First-principles data

At the r2SCAN+rVV10 level, Cs9Cr2P4H5 (I4/mmm) shows a cell volume V (40 atoms) of 1316 Å³.
At the r2SCAN+D3(BJ) level, AgAuBaF12 (No. 25) shows a cell volume V (Z = 1) of 245.9 Å³ and a volume per atom of 16.39 Å³.
According to AM05, dwornikite (NiSO4·H2O) has a cell volume V (36 atoms) of 343.8 Å³.
According to DFT (r2SCAN), Au6Ga2Al (C2/m) has a cell volume V (Z = 2) of 320.9 Å³.
According to DFT (LDA), K4H2SeSI2 (Pm) has a cell volume V of 284.3 Å³, a number of formula units Z of 1 and a volume per atom of 28.43 Å³.
According to DFT (r2SCAN), BaSrSO (I-4m2) has a cell volume V of 403.1 Å³ and a number of formula units Z of 4.
According to HSE03, AgCoSn4 (No. 123) has a cell volume V of 134.9 Å³, a number of atoms in the cell of 6 and a volume per atom of 22.48 Å³.
According to mBEEF, Ag3BiS2Te2 (C2) has a cell volume V (16 atoms) of 466.9 Å³.